Simulation summary

[HSE06 hybrid DFT] alpha-GeTe (R3m): lowest optical phonon at the zone centre (negative if imaginary) = 107.2 cm⁻¹
[GGA-PBEsol] Sn3RhLa (I4mm): lowest optical phonon at the zone centre (negative if imaginary) = 69.98 cm⁻¹, resistivity from phonons at 300 K (in the basal plane) = 30.45 μΩ cm, resistivity from phonons at 300 K (along c) = 28.65 μΩ cm, electron-phonon coupling constant λ = 0.298, electrons' mean free path at 300 K = 8.533 nm
[PET-MAD-S 1.6 (machine-learned potential)] HfSrP2 (R-3m): lowest optical phonon at the zone centre (negative if imaginary) = 104.1 cm⁻¹
[GGA-PBEsol] NiRh2AlC (P4/mmm): lowest optical phonon at the zone centre (negative if imaginary) = 73.41 cm⁻¹
[MACE-MPA-0 (machine-learned potential)] CuV2S4 (Imm2), under 20 GPa pressure: lowest optical phonon at the zone centre (negative if imaginary) = 50.23 cm⁻¹
[GGA-PBEsol] RhAsS (P213): lowest optical phonon at the zone centre (negative if imaginary) = 142.4 cm⁻¹, mean lattice thermal conductivity at 300 K = 34.11 W/(m K), mean lattice thermal conductivity at 300 K with a single isotope of each element = 34.19 W/(m K)
[GGA-PBEsol] AlScBa (I4/mmm): lowest optical phonon at the zone centre (negative if imaginary) = 72.61 cm⁻¹
[HSE06 hybrid DFT] B1 zinc monoxide, +0.5% axial strain in the [001] direction: lowest optical phonon at the zone centre (negative if imaginary) = 217.6 cm⁻¹
[GGA-PBEsol] TaMo6 (R-3m), +1% biaxial strain in the (0001) plane: lowest optical phonon at the zone centre (negative if imaginary) = 156.0 cm⁻¹
[GGA-PBEsol] Pd3TaTi4 (P4/mmm): lowest optical phonon at the zone centre (negative if imaginary) = 57.81 cm⁻¹
[r2SCAN meta-GGA] HgHfPd (P4/nmm): lowest optical phonon at the zone centre (negative if imaginary) = 50.27 cm⁻¹
[PET-OMat-S (machine-learned potential)] GaCu2SbSe4 (I-42m): lowest optical phonon at the zone centre (negative if imaginary) = 38.30 cm⁻¹
[r2SCAN meta-GGA] PbFe2Ca3O9 (P-3m1), at the lattice parameters of Ba3Fe2PbO9: lowest optical phonon at the zone centre (negative if imaginary) = -168.8 cm⁻¹
[r2SCAN meta-GGA] CuNiSr2Sb2 (P-6m2), under biaxial strain of -2.4% in the (0001) plane: lowest optical phonon at the zone centre (negative if imaginary) = 63.48 cm⁻¹
[GGA-PBEsol] PtBa2H4 (I4/mmm), at the lattice parameters of Sr2PtH4: lowest optical phonon at the zone centre (negative if imaginary) = 79.89 cm⁻¹
[HSE06 hybrid DFT] Al2CuIr (P-6m2): lowest optical phonon at the zone centre (negative if imaginary) = 83.05 cm⁻¹
[BEEF-vdW] ordered In0.6Al0.4As0.2Sb0.8 (R3m), under biaxial strain of -0.5% in the (0001) plane: lowest optical phonon at the zone centre (negative if imaginary) = 23.97 cm⁻¹
[GGA-PBEsol] BeNaAs (P-6m2): lowest optical phonon at the zone centre (negative if imaginary) = 123.7 cm⁻¹
[r2SCAN meta-GGA] Y4PAsBi2 (P2/m), on the lattice of Sc4PAsBi2: lowest optical phonon at the zone centre (negative if imaginary) = 73.97 cm⁻¹
[MACE-MPA-0+D3(BJ) (machine-learned potential)] AlGa3NAs3 (Pm), +1% (001) biaxial strain, out-of-plane dimension fixed: lowest optical phonon at the zone centre (negative if imaginary) = 66.30 cm⁻¹
[GGA-PBEsol] InPdLaSr (F-43m): lowest optical phonon at the zone centre (negative if imaginary) = 28.53 cm⁻¹
[GGA-PBEsol] Y4GeO8 (C2/m): lowest optical phonon at the zone centre (negative if imaginary) = -189.6 cm⁻¹, mean electronic relative permittivity = 4.153, long-wavelength refractive index (mean over directions) = 2.038; vs experiment: Y4GeO8 (phase not stated): refractive index = 1.887
[GGA-PBEsol] KAs4O6I (P6/mmm): lowest optical phonon at the zone centre (negative if imaginary) = 40.12 cm⁻¹
[r2SCAN+D3(BJ)] copper trifluoride (C2/m), under biaxial strain of -1.6% in the (001) plane: lowest optical phonon at the zone centre (negative if imaginary) = 167.6 cm⁻¹